Task: estimate the r2SCAN result for PdCuAg₄ [C2/m].
Answer: nearest neighbours (Ag–Ag) 2.77 Å, nearest neighbours (Cu–Ag) 2.81 Å and nearest neighbours (Pd–Cu) 2.81 Å

Q: What does r2SCAN give for ScMg4Hf [P4/mmm]?
A: The nearest neighbours (Mg–Hf) is 3.13 Å, the nearest neighbours (Mg–Mg) is 3.15 Å and the nearest neighbours (Sc–Sc) is 3.17 Å.

Q: What does r2SCAN+rVV10 give for Cs₂CaBr₃Cl [Immm]?
A: The nearest neighbours (Ca–Cl) is 2.67 Å, the nearest neighbours (Ca–Br) is 2.80 Å and the nearest neighbours (Cs–Br) is 3.56 Å.

Q: What does r2SCAN give for Y₃Ir₂Ga [P4/mmm]?
A: The nearest neighbours (Y–Ir) is 2.94 Å and the nearest neighbours (Y–Ga) is 3.08 Å.

Task: estimate the r2SCAN result for BaY2Mg3 [P4/mmm].
Answer: nearest neighbours (Y–Mg) 3.30 Å and nearest neighbours (Ba–Mg) 3.77 Å

Q: What does r2SCAN give for Ca₂FeZnN [P4/mmm]?
A: The nearest neighbours (Fe–N) is 1.84 Å, the nearest neighbours (Ca–N) is 2.51 Å and the nearest neighbours (Ca–Zn) is 3.11 Å.

Q: What does r2SCAN+rVV10 give for C₁₆H₁₃BrN₂O₂ [P-1]?
A: The nearest neighbours (C–H) is 1.08 Å, the nearest neighbours (C–O) is 1.21 Å, the nearest neighbours (C–N) is 1.32 Å, the nearest neighbours (C–C) is 1.39 Å and the nearest neighbours (C–Br) is 1.90 Å.

Q: What does r2SCAN give for Ag₂Au₂Sb [P4/mbm]?
A: The nearest neighbours (Ag–Au) is 2.78 Å and the nearest neighbours (Au–Sb) is 2.99 Å.

Q: What does r2SCAN give for Ca₈Ga₂Al [C2/m]?
A: The nearest neighbours (Ca–Ga) is 3.05 Å and the nearest neighbours (Ca–Al) is 3.23 Å.

Q: What does r2SCAN give for AlCr₂S₄ [Fd-3m]?
A: The nearest neighbours (Al–S) is 2.28 Å and the nearest neighbours (Cr–S) is 2.45 Å.

Q: What does r2SCAN+rVV10 give for AgC₁₂N₂H₈Cl [C2]?
A: The nearest neighbours (C–H) is 1.09 Å, the nearest neighbours (C–N) is 1.32 Å, the nearest neighbours (C–C) is 1.36 Å, the nearest neighbours (Ag–N) is 2.38 Å and the nearest neighbours (Ag–Cl) is 2.53 Å.

Task: estimate the r2SCAN result for FeCoPd₄ [P4/mmm].
Answer: nearest neighbours (Co–Pd) 2.62 Å and nearest neighbours (Fe–Pd) 2.63 Å